YSnAs2 [P4/mmm] by r²SCAN => volume of the unit cell (4 atoms) 98.73 Å³
Ba3GeO5 [I4/mcm] by r²SCANh => volume of the unit cell 620.3 Å³, number of atoms in the cell 36
CuNiS₄ [C2/c] by r²SCAN+rVV10 => conventional cell volume 427.9 Å³, number of atoms in the cell 24, volume per atom 17.83 Å³
CaAgAs [P6̄m2] by MS-PBEl => volume of the unit cell (3 atoms) 70.37 Å³
Y2N [R-3m] by rev-vdW-DF2 => volume of the conventional unit cell (hexagonal axes, 9 atoms) 185.7 Å³
Ti₂NbSiGe₅ [C2] by HSE06 => unit-cell volume 277.7 Å³, number of atoms in the cell 18
ScCa₂BiO₆ [R3] by r²SCAN+D3(BJ)-ATM => volume of the unit cell (hexagonal axes) 393.4 Å³, number of formula units Z 3
ordered In₀.₂Al₀.₄Ga₀.₄Sb [Imm2] by r²SCAN => unit cell volume (20 atoms) 606.6 Å³
AcScWO6 [P312] by optB88-vdW => unit cell volume 131.8 Å³, number of atoms in the cell 9
Zn₃Ge₅ [R3̄m] by MACE-MPA-0 (machine-learned potential) (remark: doubtful: it relaxed to a cell whose proportions differ from the given one's by over 8%) => conventional cell volume (hexagonal axes, Z = 3) 442.0 Å³, volume per atom 18.42 Å³
W₈Ge [R3̄] by r²SCAN => volume of the conventional unit cell (hexagonal axes, Z = 3) 423.9 Å³
LiInSi2O6 [C2/c] by r²SCAN => unit cell volume 451.9 Å³, number of formula units Z 4